Computed values

1. monoclinic ZnMgGe2O6 in C2/c, No. 15: r²SCAN αe 1.61, electron polaron binding energy Ep 107 meV, effective mass of the electron polaron 0.45 m_0, effective LO phonon energy ħω_LO 65 meV
2. Ni0.25Mg1.75V2O7 in P21/c, random alloy: HSE06 computed energy gap 4.34 eV
3. tetragonal ZnMgScY in P4mm, No. 99: r²SCAN shear modulus G 32.2 GPa, modulus of elasticity 81.3 GPa, Poisson's ratio ν 0.26, crystallographic density Dx 4.04 g/cm^3, B 56.5 GPa, elastic anisotropy index Aᵁ 2.0
4. monoclinic C4H14Cl2N2OV in C2/c, No. 15: HSE06 magnitude of the largest V magnetic moment within atomic spheres 0.69 Bohr magnetons, magnitude of the largest O magnetic moment within atomic spheres 0.10 Bohr magnetons
5. monoclinic HgSrK2F8 in P2/m, No. 10: r²SCAN hole effective mass along [001] 2.1 m_0, effective hole mass mh along the reciprocal axis a* 22 m_0
6. tetragonal AuRb2Br7 in I4/mmm, No. 139: r2SCAN+rVV10 E(VB) − E(VB−1) 0.00 eV
7. cubic RuZnLaSrO6 in F-43m, No. 216: r2SCAN with the gap of HSE06, with independent particles extinction coefficient k of the film at 365 nm 0.73, index of refraction of the film at 365 nm 2.48
8. layered perovskite Ti2La2O7 in P2_1, No. 4, mobile holes (h⁺): r2SCAN with spin–orbit coupling (remark: The holes are so heavy that they may hop rather than move in bands, which the calculation assumes) 900 K Seebeck coefficient when doped to 1e+18 carriers per cubic centimeter 818 uV/K, 900 K Seebeck coefficient when doped to 1e+19 carriers per cubic centimeter 619 uV/K, 900 K Seebeck coefficient when doped to 1e+20 carriers per cubic centimeter 421 uV/K, 900 K Seebeck coefficient when doped to 1e+21 carriers per cubic centimeter 224 uV/K
9. triclinic C17H11NO4 in P-1, No. 2: r2SCAN+rVV10 hole effective mass mh* at 2° to the [01−1] axis 2.1 m_0, effective mass of holes at 4° to the a-axis 16 m_0
10. orthorhombic BaKI3 in Cmcm, No. 63: r2SCAN+rVV10 average Bader charge of K 0.85 e, average Bader charge of Ba 1.50 e, average Bader charge of I -0.78 e
11. orthorhombic In2Ni3Co3 in Fmmm, No. 69: MS0 magnetic moment 0.76 μB per atom
12. tetragonal PtK2F4Cl2 in I4/mmm, No. 139: PET-MAD-S 1.6 (machine-learned potential) frequency of the lowest Γ-point optical mode (negative values denote imaginary frequencies) -71.27 cm-1
13. orthorhombic GaMg2PN4 in Pmn2_1, No. 31, Zn_Ga defect, Δμ at the growth limit of lowest defect ΔHf: r2SCAN with HSE06 band edges (remark: further charges may be stable) defect formation energy of the 0 charge state for EF at the valence band edge 1.91 eV, defect formation energy of the -1 charge state for EF at the valence band edge 2.80 eV
14. orthorhombic Ac2SrH8 in Immm, No. 71: r2SCAN with spin–orbit coupling spin splitting of the valence band 0.00 meV, valence-band linear Rashba/Dresselhaus spin-splitting coefficient 0.00 eV Å, conduction-band spin splitting 0.00 meV, spin-splitting coefficient α for conduction electrons 0.00 eV Å
15. monoclinic Al2Si2O7 in C2/c, No. 15: r²SCAN Eg (r2SCAN, no SOC) 6.07 eV
16. tetragonal Au3Cr in I4/mmm, No. 139: r²SCAN magnitude of ms(Cr) with SOC 3.82 Bohr magnetons